{"formula": "strontium titanium oxide Sr4Ti4O11", "sg": "Amm2", "xc": "DFT (r2SCAN)", "magnetic moment per formula unit [μB]": 1.89}
{"formula": "rubidium cobalt tin fluoride Rb2Co3SnF12", "sg": "R-3m", "xc": "DFT (r2SCAN)", "remark": "another spin order may be lower", "magnetic moment per formula unit [μB]": 9.0}
{"formula": "Th-Pd compound ThPd", "sg": "Pnma", "xc": "DFT (r2SCAN)", "magnetic moment per formula unit [μB]": 0.00}
{"formula": "CoNi", "sg": "P-6m2", "xc": "WC", "magnetic moment per formula unit [μB]": 2.42}
{"formula": "GaVCSi", "sg": "P3m1", "xc": "DFT-PBE", "magnetic moment per formula unit [μB]": 0.48}
{"formula": "Cu-Co-Ni compound Cu3Co3Ni4", "sg": "P4mm", "xc": "DFT (LDA)", "remark": "another spin order may be lower", "magnetic moment per formula unit [μB]": 6.50}
{"formula": "iron gallium silicide Fe3GaSi2", "sg": "P212121", "xc": "r2SCAN+rVV10", "magnetic moment per formula unit [μB]": 4.40}
{"formula": "TiV2S4", "sg": "C2/m", "xc": "DFT (r2SCAN)", "magnetic moment per formula unit [μB]": 0.00}
{"formula": "NiS2O5", "sg": "C2/c", "xc": "DFT (r2SCAN)", "magnetic moment per formula unit [μB]": 0.00}
{"formula": "Sb2POF13", "sg": "P21/c", "xc": "r2SCAN+rVV10", "magnetic moment per formula unit [μB]": 0.00}
{"formula": "1T-vanadium(IV) telluride", "xc": "DFT-PBE", "remark": "other calculations of this phase find no net moment", "magnetic moment per formula unit [μB]": 0.74}
{"formula": "Y2Hf4Ga3N3", "sg": "Cmcm", "xc": "DFT (r2SCAN)", "magnetic moment per formula unit [μB]": 0.00}